CuAsO2 (C2) by r2SCAN => cell volume per atom 15 A^3/atom
Sr2CaZn (P4/mmm) by r2SCAN => E_hull 39 meV atom⁻¹, mass density 2.99 g cm⁻³
NiGe(101) (Pnma) with a PrMg2(110) (Fd-3m) overlayer by r2SCAN+rVV10 => ideal work of separation 2.54 J/m^2, d_min (film–substrate) 2.53 Å, contact potential across the interface -1.41 eV
Ba1 O8 Sc1 V2 (P-3m1) by r2SCAN => cell volume per atom 17 A^3/atom
Rh2In2Sn (P-3m1) by r2SCAN+rVV10 => bulk modulus B_0 141 GPa
Na4PbO4 (sodium orthoplumbate) (P-1), vacant O site (Va_O), 2i position, fractional coordinates 0.01, 0.69, 0.62 by HSE06 (remark: further charges may be stable) => trap level E_t − E_v (+2/+1) 1.32 eV, trap depth E_c − E_t (+2/+1) 1.50 eV, trap level E_t − E_v (+1/0) 1.55 eV, trap depth E_c − E_t (+1/0) 1.26 eV
Cu3 In1 O6 Sn1 Zn1 (P21) by HSE06 => magnetic moment 0.0 μB/atom
Cu2 Ge1 Sb2 Sr1 (P-3m1), (0001)-plane biaxial strain: +2%, cell clamped out of plane by HSE06 => calculated energy gap 0.0 eV
Ag2 Cs3 F9 Sc1 (P-3m1) by r2SCAN => mean Bader atomic volume of cesium 31.6 Å3, mean Bader atomic volume of silver 16.6 Å3, mean Bader atomic volume of scandium 8.1 Å3, mean Bader atomic volume of fluorine 14.5 Å3
Im-3m Na(100) on Cmcm ZrGe2(010) by r2SCAN+rVV10 => ideal work of separation 1.42 J/m^2, d_min (film–substrate) 2.90 Å, contact potential across the interface -2.66 eV
Cl6 Co1 Rh1 (R-3), pressure: 6 GPa by HSE06 => density of states within about 0.2 eV of the Fermi energy 0.172 states/eV per atom, spin polarisation near the Fermi level -95.29 %, maximum atom-resolved spin moment 2.619 Bohr magnetons
Fe1 Se5 Th2 (C2/c) by r2SCAN and HSE06 => static relative permittivity 23